Computed values

## tetragonal YC2 (space group I4/mmm)
r2SCAN results
lattice constant a: 3.676 Å
lattice constant c: 6.185 Å
density: 4.488 g/cm³
mean distance to the nearest neighbour: 1.677 Å
shortest distance from Y to its first shell of neighbours: 2.446 Å
longest distance from Y to its first shell of neighbours: 2.678 Å
expt.: a = 3.66, c = 6.169 Å (tetragonal, CaC2 type), density = 4.528 g/cm³ (CaC2 type)

## Tl2PdCl3F (space group Amm2)
HSE06 results
computed band gap: 2.03 eV

## ArCr2CCl2 (space group P-3m1)
r2SCAN+rVV10 results
computed least direct gap: 1.47 eV

## HfSiC2 (space group R3m)
rSCAN results
remark: doubtful
hole mass (harmonic mean over directions): 1.334 m_e